First-principles data

[DFT-r2SCAN] Tl₂HSCl [P4mm] (remark: doubtful: two programs disagree under PBEsol): long-wavelength refractive index (mean over directions) = 2.325